Calculated properties

Zr2SiC (P63/mmc) by DFT (r2SCAN) -> density of states within about 0.2 eV of the Fermi level 0.360 states/eV per atom
BiSnInAg₃ (R3) by OFR2 (remark: doubtful) -> density of states within about 0.2 eV of the Fermi level 0.305 states/eV per atom
TiTaCoSi2 (I-4m2) by DFT (r2SCAN) -> density of states within about 0.2 eV of the Fermi level 0.617 states/eV per atom, spin polarisation near the Fermi level 29.14 %, largest spin moment on one atom 1.459 μB
W₅Nb₃ (Cmmm) by SCAN+rVV10 -> density of states within about 0.2 eV of the Fermi level 0.448 states/eV per atom
hcp In by HSE12s+SOC -> density of states within about 0.2 eV of the Fermi level 0.431 states/eV per atom, mean Fermi velocity 15.08 10⁵ m/s
VTi₃C₂N₂ (C2/m), (010)-oriented surface, 4.5-Å-thick slab by mBEEF (remark: doubtful: the average over energy may be far from the value at the Fermi level itself, and can even change the other way) -> density of states within about 0.2 eV of the Fermi level 0.416 states/eV per atom
Fe6PtNi (Fm-3m), +2.25% biaxial strain in the (110) plane by DFT-PBEsol (remark: doubtful) -> density of states within about 0.2 eV of the Fermi level 1.072 states/eV per atom, spin polarisation near the Fermi level -58.05 %
HfSb₂ (P4/nmm) by hybrid DFT (HSE06) -> density of states within about 0.2 eV of the Fermi level 0.300 states/eV per atom
CaPd2P2 (P4/mmm) by hybrid DFT (HSE06) -> density of states within about 0.2 eV of the Fermi level 0.265 states/eV per atom, shear modulus (Hill average) 45.93 GPa, Young's modulus (Hill average) 121.2 GPa, elastic constant C11 178.9 GPa, elastic constant C12 76.46 GPa, elastic constant C13 67.53 GPa
Mo₄Al₂Nb₃ (P-3m1), uniaxial strain ε = -1.5% along [1-100] by TASK -> density of states within about 0.2 eV of the Fermi level 0.540 states/eV per atom
SnInP (I4mm) by DFT (r2SCAN) -> density of states within about 0.2 eV of the Fermi level 0.448 states/eV per atom, mean Fermi velocity 9.312 10⁵ m/s
BaSrNb2O6 (Fm-3m), at 7.5 GPa by DFT-PBEsol -> density of states within about 0.2 eV of the Fermi level 0.225 states/eV per atom